DFT-r2SCAN predicts that LaZnSi in P-6m2 has an incompressibility of 81 GPa.
DFT-PBEsol gives half-Heusler ZnLiN an incompressibility of 126 GPa.
DFT-r2SCAN gives Ba5In3Ga2Sn in P-6m2 an incompressibility of 31 GPa.
r2SCAN+rVV10 predicts that Zr3Te4 in C2/m has an incompressibility of 65 GPa.